DFT results

Calculations on LaCeO₂ (space group R-3m) with r²SCAN yield a unit-cell edge length a of 3.574 Å and a lattice parameter c of 17.51 Å. With r2SCAN+rVV10, we obtain for SrLi₂GeTe₄ (space group I-42m) (remark: no self-trapped carrier was found) a hole self-trapping energy of 0.00 eV. With r²SCAN, we obtain for Ga₂CuZr₂ (space group P4/mbm) a reflectance at 450 nm of 49 %, a reflectance at 550 nm of 50 %, a reflectance at 633 nm of 54 % and a reflectance at 650 nm of 54 %. Calculations on Pb2MgNpO8 (space group Cmmm) with r²SCAN yield a magnitude of the spin contribution to the neptunium magnetic moment in the presence of SOC of 0.93 μ_B.